[r²SCAN] tetragonal InAu2Lu2 (P4/mbm, #127): G = 41 GPa, E-modulus = 108 GPa
[r²SCAN] orthorhombic PdMgAs (Pnma, #62): theoretical density = 6.62 g/cm3, energy relative to competing phases = 57 meV/atom, cohesive energy per atom = 3.47 eV per atom, Fermi-level density of states = 0.38 per eV per atom
[r²SCAN] FeCoNi2Al4 (P4/mmm): magnetic moment per atom = 0.00 μ_B/atom
[r²SCAN] Ti2AlN (P63/mmc), (11-20) surface: E_vac − EF = 3.36 eV
[r²SCAN] hexagonal Rh6YbSi4 (P-6m2, #187): magnetic moment per atom = 0.00 μ_B/atom
[HSEsol] rhombohedral NaNCO (R3m, #160), +2.4% biaxial (0001) strain at constant perpendicular cell length: calculated bandgap = 5.83 eV
[PET-MAD-S 1.6 (machine-learned potential)] trigonal ordered In0.5Sc0.5N (P3m1, #156): min. optical phonon freq. at Γ (imag. as negative) = 128.4 cm-1
[r²SCAN] triclinic CaLiC2N (P1, #1): calculated bandgap = 2.50 eV